- francium calcium zinc iodide (Fr2CaZnI6) in P-3m1: r2SCAN+SOC cell volume 441.3 Å³, number of formula units Z 1, volume per atom 44.13 Å³
- rubidium copper sulfide (Rb3Cu8S6) in C2/m: r2SCAN meta-GGA volume of the conventional unit cell (34 atoms) 652.8 Å³
- Nb-Co-Cu compound Nb2Co3Cu in R-3m: PET-OMat-S (machine-learned potential) unit cell volume (hexagonal axes, Z = 3) 234.1 Å³
- barium tin telluride (BaSnTe) in P-6m2: PET-OMat-S (machine-learned potential) cell volume (Z = 1) 110.6 Å³
- CuInCl4 in C2/m: PBE+D3(BJ) conventional cell volume 276.0 Å³, number of formula units Z 2
- cesium silver gold chloride (Cs2AgAuCl6) in Fm-3m: r2SCAN+rVV10 unit cell volume 1066 Å³, number of formula units Z 4
- zinc indium tin chloride (ZnIn2SnCl6) in P1: r2SCAN+rVV10 volume of the conventional unit cell (10 atoms) 282.9 Å³, volume per atom 28.29 Å³
- hafnium chloride (HfCl4) in P2/c: SevenNet-0+D3(BJ) (machine-learned potential) volume of the unit cell 265.6 Å³, number of atoms in the cell 10, volume per atom 26.56 Å³
- hafnium gallium oxide (Hf4GaO8) in F-43m: MS1 unit-cell volume 773.1 Å³, number of formula units Z 4
- thallium bismuth telluride (TlBiTe2) in R3m: vdW-DF3-opt1 volume of the unit cell (hexagonal axes, 12 atoms) 416.7 Å³
- barium zinc oxide (BaZnO2) in Cmcm: optB88-vdW unit cell volume 251.0 Å³, number of formula units Z 4, volume per atom 15.69 Å³
- IrCo in R-3m: revPBE unit cell volume (hexagonal axes, Z = 3) 78.70 Å³